1. orthorhombic CuGeAsSe in Pca21, orthorhombic: an optimally tuned hybrid (PBE-based) quadratic spread of the Wannier function used to tune the functional 6.46 Å²